We ran r²SCAN+rVV10 on BaSr2Bi2 (space group P-3m1) and found that its rms displacement of Ba along c at 298 K is 0.132 Å, its rms displacement of Ba perpendicular to c at 298 K is 0.137 Å, its rms displacement of Sr along c at 298 K is 0.162 Å, its rms displacement of Sr perpendicular to c at 298 K is 0.124 Å, its rms displacement of Bi along c at 298 K is 0.148 Å and its rms displacement of Bi perpendicular to c at 298 K is 0.120 Å.
When Mg3(BO3)2 (space group Pnnm) is calculated with r2SCAN meta-GGA, the root mean square displacement (RMSD) of O along the crystallographic a axis at 298 K is 0.065 Å, the rms displacement of O along the b axis at 298 K is 0.077 Å and the rms displacement of O along c at 298 K is 0.069 Å.
When BaLa2MnSe5 (space group I4/mcm) is calculated with r²SCAN+rVV10, the rms displacement of Se along c at 298 K is 0.112 Å and the rms displacement of Se perpendicular to c at 298 K is 0.112 Å.
When K2PbO3 (space group Cmc21) is calculated with r2SCAN meta-GGA, the root mean square displacement (RMSD) of O along the crystallographic a axis at 298 K is 0.128 Å, the rms displacement of O along the b axis at 298 K is 0.147 Å and the rms displacement of O along c at 298 K is 0.119 Å.